LuNi₂ Laves phase (space group Fd3̄m, no. 227) by r²SCAN+rVV10 -> cell volume V (24 atoms) 339.0 Å³, volume per atom 14.12 Å³
C₂N₄O₄S₃ (space group C2/c, no. 15) by r²SCAN+D3(BJ) -> cell volume V (Z = 4) 775.3 Å³
Cs6InSb3 (space group P21/m) by PBE -> cell volume V 976.2 Å³, number of atoms in the cell 20
CuPN₂ (space group I4̄2d, no. 122) by r²SCANh -> cell volume V (Z = 4) 152.5 Å³
B₄P₃Sb (space group I4̄2m, no. 121) by HSE06 -> cell volume V (16 atoms) 206.1 Å³, volume per atom 12.88 Å³
BaTiAs₂ (space group P2₁/m, no. 11) by r2SCAN -> cell volume V 217.4 Å³, number of atoms in the cell 8
V₁₂Au₃Si (space group Pmmm, no. 47) by r2SCAN -> cell volume V (16 atoms) 225.1 Å³, volume per atom 14.07 Å³
Mg3ZnCd2Te6 (space group P31m) by r2SCAN -> cell volume V 400.3 Å³, number of atoms in the cell 12, volume per atom 33.36 Å³
LaCuIn2 (space group Cmcm) by r²SCAN+SOC -> cell volume V (16 atoms) 377.4 Å³
Sr₂UCdO₆ (space group Fm3̄m, no. 225) by r²SCAN+D3(BJ) -> cell volume V (40 atoms) 615.5 Å³
Ba₂ScZn₃Sn₄ (space group P4̄m2, no. 115) by r2SCAN -> cell volume V 268.9 Å³, number of formula units Z 1, volume per atom 26.89 Å³
InGaSb₂ (space group Pmn2₁, no. 31) by PET-OMat-S (machine-learned potential) -> cell volume V (8 atoms) 265.1 Å³